Calculated properties

| Formula | Symmetry | Theory | Average volume per atom [Å^3/atom] |
|---|---|---|---|
| tetragonal BaNiAsH | P4/nmm | r²SCAN | 20 |